First-principles data

We ran PBEsol on yttrium hafnate pyrochlore and found that its cell volume V is 1127 Å³, its number of formula units Z is 8 and its volume per atom is 12.81 Å³.

We ran LDA on rhombohedral I<sub>6</sub>NbRb (space group R-3, #148) and found that its cell volume V (hexagonal axes) is 861.8 Å³ and its number of atoms in the cell is 24.